Computed values

CaLa2Te3 (space group P-3m1) | HSE | bulk modulus K 50 GPa
CaMgPd2In4 (space group Amm2) | r²SCAN | bulk modulus K 73 GPa
BaAlH5 (space group Pna21) | r²SCAN | bulk modulus K 40 GPa
blythite (Mn5Si3O12) | HSE | bulk modulus K 149 GPa; vs observed: bulk modulus = 151.6 GPa (garnet (blythite), isothermal, high-pressure X-ray diffraction)